crystal, symmetry, case, theory, remark, result
monoclinic TaAg3S2Te2, C2, -, DFT (PBEsol), -, lowest zone-center optical phonon frequency (negative if imaginary) 21.47 cm^-1
Ti6CuZn5, Cmmm, -, r2SCAN meta-GGA, -, magnetic moment per atom 0.00 Bohr magnetons per atom
zinc-blende ZnS, F-43m, Al at the Zn position neighboring a Zn-site vacancy (Al_{Zn}–V_{Zn}), HSE06 hybrid DFT, -, binding energy E_b (positive = bound) for E_F at midgap 0.98 eV; binding energy E_b (positive = bound) for E_F at the CBM 0.98 eV; binding energy E_b (positive = bound) for neutral defects 3.03 eV
cubic NiHgRb2F6, Fm-3m, -, r2SCAN+U, -, Rb 4p electron count per atom (filled states) 6.0; VBM-referenced center of mass of the occupied Rb 4p partial DOS -8.69 eV; Hg 5d electron count per atom (filled states) 9.9; VBM-referenced center of mass of the occupied Hg 5d partial DOS -4.69 eV; Ni 3d electron count per atom (filled states) 8.1; VBM-referenced center of mass of the occupied Ni 3d partial DOS -2.07 eV
cubic PtNa2H6, Fm-3m, Na-site vacancy (V_{Na}), r2SCAN with HSE06 band edges, further charges may be stable, (1-/0) level relative to the valence band maximum 2.03 eV; (1-/0) level's depth below the conduction band minimum 2.58 eV
tetragonal EuBa2O4, I4/mmm, -, HSE06 hybrid DFT, -, calculated band gap in one spin channel 4.97 eV
monoclinic Os2NBr8, C2/m, -, r2SCAN+rVV10 shifted to the HSE06 gap, -, refractive index extrapolated to infinite wavelength 3.76; ε_∞ 14.2; refractive index at a wavelength of 589 nm 1.95; birefringence Δn at long wavelengths 1.890; birefringence (λ = 589 nm) 2.220; threshold energy for direct absorption of 1 per micrometer 0.86 eV
AgHf4N3, R-3m, -, r2SCAN meta-GGA, -, Ag-site V_zz -11.5 ×10²¹ V/m²; asymmetry parameter of the electric field gradient at Ag 0.00
MgGa2/ZnO(0001) interface, -, -, r2SCAN meta-GGA, -, specific interface energy γ_i -2.56 J m⁻²
tetragonal PtNi3, I4/mmm, -, DFT (PBEsol), -, ρ(300 K) 4.8 uOhm cm
triclinic Ga2InAg4, P1, -, r2SCAN meta-GGA, -, Ag 4d electron count per atom (filled states) 9.8; mean energy of the filled silver 4d states measured from the Fermi level -5.24 eV; In 5s electron count per atom (filled states) 1.3; mean energy of the filled indium 5s states measured from the Fermi level -5.74 eV; In 5p electron count per atom (filled states) 2.3; mean energy of the filled indium 5p states measured from the Fermi level -3.51 eV
MgO, Fm-3m, N on O's site, r2SCAN meta-GGA, -, (1+/3+) level relative to the valence band maximum -0.79 eV; (0/1+) level relative to the valence band maximum 0.42 eV; (1-/0) level relative to the valence band maximum 1.77 eV
rhombohedral CoBaSi2, R-3m, -, r2SCAN meta-GGA, -, Ba-site V_zz -11.9 ×10²¹ V/m²; asymmetry parameter of the electric field gradient at Ba 0.00; Ba quadrupolar coupling constant C_Q (absolute value) 68.0 MHz; highest NQR transition frequency for Ba 34.0 MHz; Co-site V_zz 4.41 ×10²¹ V/m²; asymmetry parameter of the electric field gradient at Co 0.00
La2ScCu2, P4/mbm, -, r2SCAN meta-GGA, -, Im ε_inter at ħω = 0.5 eV 100; Im ε_inter at ħω = 0.75 eV 73; Im ε_inter at ħω = 1 eV 50; Im ε_inter at ħω = 1.25 eV 37; Im ε_inter at ħω = 1.5 eV 20; Im ε_inter at ħω = 2 eV 9.9
orthorhombic In2AgCu3Au2, C222, -, HSE06 hybrid DFT, doubtful, density of states within about 0.2 eV of the Fermi energy 0.267 states/eV per atom
monoclinic Sn2BaO3, C2/c, -, r2SCAN with spin–orbit coupling, -, intrinsic Seebeck coefficient along the direction of highest electrical conductivity at 900 K 502 uV/K; Seebeck coefficient S of the undoped material at 900 K along the axis of second-highest conductivity -628 uV/K; undoped Seebeck coefficient along the third-best conducting direction at 900 K -164 uV/K